Computed values

According to the study of adsorption in HSE06+D4 (starting from r2SCAN's structures), the (010) surface of TiGeSi [Cmcm] has an adsorption energy of H by HSE06+D4 of 0.05 eV.